{"compound": "cubic ScPt₃(110) on a hexagonal Hf₅Al₃N(10-10) substrate", "method": "r²SCAN+rVV10", "work of separation [J/m²]": 4.92, "shortest distance across [Å]": 2.43, "contact potential [eV]": 0.11}